Computed values

crystal	space group	system	functional	result
monoclinic C₆H₄BCl₃N₂Te	C2/m	-	rVV10	conduction-band effective mass 2.10 m_0
hexagonal Zr₂Nb₆Mn₉Be₂	P6̄m2	double counting: fixed, bands: pbesol, kelvin: 600	PBEsol+DMFT at 600 K with a fixed double counting	magnetic-ion character at the poorer band edge in DMFT, set to 0 if gapless or if a wide band determines the gap 0.00 %
tetragonal Al₄PNSb₂	P4̄m2	-	DFT-PBEsol	c33 89.25 GPa; c44 38.94 GPa; Poisson's ratio (Hill) 0.326; polycrystalline longitudinal sound velocity 5.382 km/s; S-wave velocity of the polycrystalline material 2.733 km/s; Debye temperature from elastic wave velocities 332.1 K
CuHg2InS4	Pmn21	Mg on In's site, in the growth that favours it most	r2SCAN with HSE06 band edges	defect formation energy at the valence band maximum (q = +1) 1.44 eV; defect formation energy at the valence band maximum (q = 0) 0.94 eV; defect formation energy at the valence band maximum (q = -1) 0.97 eV